| Formula | Space group | System | Theory | Result |
|---|---|---|---|---|
| LaFCl2 | C2/c, no. 15 | - | GGA-PBEsol | softest optical mode frequency at q = 0 (negative if unstable) 50.45 cm-1 |
| beryllium silver vanadium oxide BeAgVO4 | I-4, no. 82 | - | r2SCAN meta-GGA | softest optical mode frequency at q = 0 (negative if unstable) 73.47 cm-1; relative permittivity εr (electronic contribution, averaged over directions) 4.090; directionally averaged long-wavelength refractive index 2.022; optical anisotropy Δn (ne − no) -0.200 |
| Ti-W compound Ti2W3 | R-3m, no. 166 | +1% biaxial strain in the (0001) plane | GGA-PBEsol | softest optical mode frequency at q = 0 (negative if unstable) 145.0 cm-1 |
| hafnium zirconium tantalum nitride Hf2ZrTaN4 | Pmm2, no. 25 | - | GGA-PBEsol | softest optical mode frequency at q = 0 (negative if unstable) 125.8 cm-1 |
| Zr4CN | Cmmm, no. 65 | - | r2SCAN meta-GGA | softest optical mode frequency at q = 0 (negative if unstable) 70.32 cm-1 |
| thionyl chloride | P21/m, no. 11 | - | rVV10 | softest optical mode frequency at q = 0 (negative if unstable) 42.58 cm-1 |
| titanium aluminum germanide Ti4AlGe | I422, no. 97 | - | PET-OMAD-S (machine-learned potential) | softest optical mode frequency at q = 0 (negative if unstable) 87.48 cm-1 |
| calcium magnesium fluoride Ca2MgF6 | I4/mmm, no. 139 | - | GGA-PBEsol | softest optical mode frequency at q = 0 (negative if unstable) -65.32 cm-1; relative permittivity εr (electronic contribution, averaged over directions) 2.341; directionally averaged long-wavelength refractive index 1.530; optical anisotropy Δn (ne − no) -0.026 |
| Ta-In compound Ta2In | I4/mmm, no. 139 | - | r2SCAN meta-GGA | softest optical mode frequency at q = 0 (negative if unstable) 145.0 cm-1 |
| L21 Co2FeAl | - | -1.2% uniaxial strain along [001] | r2SCAN meta-GGA | softest optical mode frequency at q = 0 (negative if unstable) 255.4 cm-1 |
| Cu5Au2Al | I4/mmm | - | GGA-PBEsol | softest optical mode frequency at q = 0 (negative if unstable) 62.94 cm-1 |
| In5N2As3 | I-4m2, no. 119 | - | PET-OMat-S (machine-learned potential) | softest optical mode frequency at q = 0 (negative if unstable) 39.34 cm-1 |
| Nb-V-Fe compound Nb2V3Fe | R-3m, no. 166 | +3% biaxial strain in the (0001) plane, other dimensions held | SevenNet-l3i5 (machine-learned potential) | softest optical mode frequency at q = 0 (negative if unstable) 103.5 cm-1 |
| hafnium molybdenum nitride HfMo2N2 | Immm, no. 71 | - | PET-MAD-S 1.6 (machine-learned potential) | softest optical mode frequency at q = 0 (negative if unstable) 129.9 cm-1 |
| Ga3AsN2 | Cmc21, no. 36 | - | GGA-PBEsol | softest optical mode frequency at q = 0 (negative if unstable) 95.34 cm-1 |
| K3BO3 | P63/m | on the lattice of Tl3BO3 | GGA-PBEsol | softest optical mode frequency at q = 0 (negative if unstable) 13.58 cm-1; relative permittivity εr (electronic contribution, averaged over directions) 2.279; directionally averaged long-wavelength refractive index 1.510 |
| ordered Ba0.25Ca0.75Se | P4/mmm, no. 123 | - | PET-MAD-S 1.6 (machine-learned potential) | softest optical mode frequency at q = 0 (negative if unstable) 50.01 cm-1 |
| ZrTiV2N2 | Pm | - | GGA-PBEsol | softest optical mode frequency at q = 0 (negative if unstable) 149.0 cm-1; λe-ph 0.379; average distance an electron travels between collisions at 300 K 3.297 nm |
| GaAl2B2N5 | Cm, no. 8 | +3.6% shear strain between [001] and [010] | r2SCAN meta-GGA | softest optical mode frequency at q = 0 (negative if unstable) 181.1 cm-1 |
| Pb4ZnS4Te | I4/m, no. 87 | - | MACE-MPA-0 (machine-learned potential) | softest optical mode frequency at q = 0 (negative if unstable) -63.52 cm-1 |
| MgPt6Cu | Fm-3m | - | HSE06 hybrid DFT | softest optical mode frequency at q = 0 (negative if unstable) 81.39 cm-1 |
| Zr4Ge2CN | P-3m1, no. 164 | - | GGA-PBEsol | softest optical mode frequency at q = 0 (negative if unstable) 80.73 cm-1; phonon-limited basal-plane resistivity at 300 K 19.85 μΩ·cm; phonon-limited electrical resistivity ρc at 300 K 39.20 μΩ·cm; λe-ph 0.505; average distance an electron travels between collisions at 300 K 6.015 nm |
| RbYRuH6 | F-43m | on the lattice of KYRuH6 | N12 | softest optical mode frequency at q = 0 (negative if unstable) 102.8 cm-1; relative permittivity εr (electronic contribution, averaged over directions) 5.546; directionally averaged long-wavelength refractive index 2.355; optical anisotropy Δn (ne − no) 0.000 |
| Co5Pt2PdNi2 | P4/mmm | - | MACE-MPA-0 (machine-learned potential) | softest optical mode frequency at q = 0 (negative if unstable) 55.88 cm-1 |